r²SCAN shifted to the HSE06 gap run on orthorhombic FrO8 in Immm finished: computed absorption edge offset above Eg = 0.94 eV, photon energy at which the direct absorption coefficient reaches 10 μm⁻¹ = 2.02 eV, ideal PCE at 0.5 μm absorber thickness (direct transitions only) = 10.1 %
r²SCAN+rVV10 shifted to the HSE06 gap run on SrTeS3 in P21/m finished: computed absorption edge offset above Eg = 0.22 eV, photon energy at which the direct absorption coefficient reaches 10 μm⁻¹ = 2.06 eV, α at 589 nm (direct transitions only) = 11 per μm, ideal PCE at 0.5 μm absorber thickness (direct transitions only) = 25.5 %